Simulation summary

## alpha-ZnP2O6 [C2/c]
r²SCAN results
specific heat at constant volume at 298 K: 0.636 kJ/(kg K)

## Ca2InTaO6 [P21/c], at a temperature of 300 K
r²SCAN results
κL,a: 5.0 W/(m·K)
lattice thermal conductivity along the b axis: 4.6 W/(m·K)
lattice thermal conductivity along the c axis: 5.3 W/(m·K)

## CsRbTiTe3 [C2/m]
r²SCAN+rVV10 results
main component Vzz of the EFG tensor at Cs: 3.37 ×10²¹ V/m²
quadrupole asymmetry parameter for cesium: 0.90
magnitude of the Cs quadrupole coupling constant: 0.280 MHz
max. NQR freq. (Cs): 0.055 MHz
main component Vzz of the EFG tensor at Rb: -1.97 ×10²¹ V/m²
quadrupole asymmetry parameter for rubidium: 0.54

## LiScO2 [I41/amd], n-type carriers
r²SCAN + spin-orbit coupling results
highest power factor normalised by the relaxation time at 300 K with a Seebeck coefficient of magnitude no less than 100 microvolts per K: 4.6 ×10¹⁰ W/(m K² s)
highest power factor normalised by the relaxation time at 600 K with a Seebeck coefficient of magnitude no less than 100 microvolts per K: 21 ×10¹⁰ W/(m K² s)

## ZrSiO4 [I41/amd], H–H defect pair (H_i–H_i)
HSE results
binding energy (positive means attraction) for Fermi energy at the valence band edge: -0.22 eV
binding energy (positive means attraction) for Fermi energy at mid-gap: -0.22 eV
binding energy (positive means attraction) for Fermi level at the host's own trapped electron's level: -0.23 eV
binding energy (positive means attraction) for neutral defects: 3.69 eV

## V2PtS2Se4 [P3m1]
rVV10 results
lowest optical phonon frequency at Γ (imaginary shown as negative): 26.23 cm⁻¹

## Ag2Nb4O11 [R-3c]
r²SCAN results
CBM effective mass: 1.80 m_e

## Y2Te2S [Ibam]
r²SCAN+rVV10 results
remark: may be too low, without LO-TO splitting
ω_max: 351 cm⁻¹

## Er3Au3Sb4 [I-43d]
r²SCAN results
mean vibrational wavenumber of the Er sublattice: 86 cm⁻¹
mean vibrational wavenumber of the Au sublattice: 90 cm⁻¹
mean vibrational wavenumber of the Sb sublattice: 123 cm⁻¹

## TlCuThSe3 [Cmcm], substitutional F on the Se site (F_Se), frac. coords [0, 0.37, 0.57], Wyckoff symbol 8f
r²SCAN+rVV10 with HSE06 band edges results
(-/+) charge transition level above the VBM: 1.83 eV
(-/+) charge transition level below the CBM: 0.42 eV

## SrCuP [P63/mmc]
HSE06 + spin-orbit coupling results
σaa/τ at zero doping and T = 300 K: 0.0045 ×10¹⁸ per Ω m s
σaa/τ at zero doping and T = 600 K: 0.37 ×10¹⁸ per Ω m s
σaa/τ at zero doping and T = 900 K: 2.1 ×10¹⁸ per Ω m s
c-axis electrical conductivity per relaxation time σ/τ of the undoped material at 300 K: 0.00095 ×10¹⁸ per Ω m s
c-axis electrical conductivity per relaxation time σ/τ of the undoped material at 600 K: 0.079 ×10¹⁸ per Ω m s
c-axis electrical conductivity per relaxation time σ/τ of the undoped material at 900 K: 0.44 ×10¹⁸ per Ω m s

## Au6Ga2Al [P-62m]
r²SCAN results
lightness (L*): 92
CIE 1976 a* coordinate: -1
b* coordinate in CIELAB colour space: 1
CIELAB chroma C*: 2